* tetragonal Cs3NbCl7 [P4/mbm, tetragonal]: r²SCAN+rVV10 shifted to the HSE06 gap refractive index perpendicular to the c axis at 589 nm 1.79, refractive index n_c at 589 nm 1.81
* Rb2Ba3US6 [C2/m]: r²SCAN+rVV10 shifted to the HSE06 gap principal refractive index at 589 nm (4° from b) 2.06, n(589 nm) at 5° from the a axis 2.07, n (λ = 589 nm, E nearly ⊥ ab) 2.12
* rhombohedral LiBiIn4S8 [R3m, rhombohedral]: r²SCAN shifted to the HSE06 gap refractive index perpendicular to the c axis at 589 nm 2.85, refractive index n_c at 589 nm 2.96
* orthorhombic CsAgUTe3 [Cmcm, orthorhombic]: r²SCAN+rVV10 shifted to the HSE06 gap refractive index at 589 nm for light polarized along a 2.88, index of refraction for b-polarized light (589 nm) 2.67, refractive index n_c at 589 nm 2.67
* tetragonal FrNa2PS4 [I-42m, tetragonal]: r²SCAN+rVV10 shifted to the HSE06 gap refractive index perpendicular to the c axis at 589 nm 1.99, refractive index n_c at 589 nm 1.98
* hexagonal CsV3O6(SeO3)2 [P6_3, hexagonal]: r²SCAN shifted to the HSE06 gap refractive index perpendicular to the c axis at 589 nm 2.27, refractive index n_c at 589 nm 1.96
* orthorhombic Ce3O4Br [Cmcm, orthorhombic]: r²SCAN+U shifted to the HSE06 gap refractive index at 589 nm for light polarized along a 1.97, index of refraction for b-polarized light (589 nm) 1.96, refractive index n_c at 589 nm 1.97
* monoclinic AgSnSbTe3 [P2_1/m, monoclinic]: r²SCAN+rVV10 shifted to the HSE06 gap index of refraction for b-polarized light (589 nm) 4.02, n(589 nm) at 5° from the a axis 3.57, n (λ = 589 nm, E nearly ⊥ ab) 4.96
* rhombohedral AlSe [R3m, rhombohedral]: r²SCAN+rVV10 shifted to the HSE06 gap refractive index perpendicular to the c axis at 589 nm 2.74, refractive index n_c at 589 nm 2.58
* tetragonal LuCm(PO4)2 [I-4m2, tetragonal]: r²SCAN shifted to the HSE06 gap refractive index perpendicular to the c axis at 589 nm 1.76, refractive index n_c at 589 nm 1.83
* monoclinic Eu(CH3ON)2(HCO2)3 [C2, monoclinic]: r²SCAN shifted to the HSE06 gap 589 nm refractive index for polarization 9° off the c-axis 1.61, index of refraction for b-polarized light (589 nm) 1.62, refractive index at 589 nm nearly parallel to a* 1.63
* Ag2CuPdCl6 [P1]: r²SCAN+rVV10 shifted to the HSE06 gap 589 nm refractive index for polarization 43° off the c-axis 2.18, principal refractive index at 589 nm (29° from b) 2.81, 589 nm refractive index for polarization 60° off the c-axis 2.85
* triclinic NiClF3 [P1, triclinic]: r²SCAN+U+rVV10 shifted to the HSE06 gap 589 nm refractive index for polarization 31° off the c-axis 0.57, principal refractive index at 589 nm (36° from b) 1.41, principal refractive index at 589 nm (59° from b) 1.63
* trigonal KTlSiF6 [P312, trigonal]: r²SCAN shifted to the HSE06 gap+SOC refractive index perpendicular to the c axis at 589 nm 1.49, refractive index n_c at 589 nm 1.48
* KNa2InCl4 [P2/m]: r²SCAN+rVV10 shifted to the HSE06 gap refractive index at 589 nm for light polarized along a 1.84, index of refraction for b-polarized light (589 nm) 1.85, n(589 nm, E ⊥ ab) 1.85
* triclinic V4O5F7 [P1, triclinic]: r²SCAN+U shifted to the HSE06 gap 589 nm refractive index for polarization 31° off the c-axis 1.90, n(589 nm) at 17° from the a axis 1.93, principal refractive index at 589 nm (29° from b) 1.99